DFT results

BaZnPtTe3 in #10 | r²SCAN | magnetic moment: 0.00 μB per formula unit
PbHgF6 in R-3 | r²SCAN | total spin moment: 0.00 μB per formula unit
Cs7BaPd12S16 in #8 | r²SCAN (remark: the magnetic order is undecided) | total spin moment: 0.70 μB per formula unit
Ir3Ni in #166 | r²SCAN | magnetic moment: 0.76 μB per formula unit
Mn4Rh8AlSi3 in #221 | PBEsol (remark: another spin order may be lower) | magnetic moment: 18.28 μB/formula unit
InAlSe2 in Pnma | r2SCAN+rVV10 | net moment: 0.00 μB/formula unit
NbTiMoSe6 in P3m1 | r2SCAN+rVV10 (remark: another spin order may be lower) | magnetic moment: 0.90 μB/formula unit
Hf2Mn6B in #225 | vdW-DF2 (remark: another spin order may be lower) | net magnetic moment: 10.77 μB per formula unit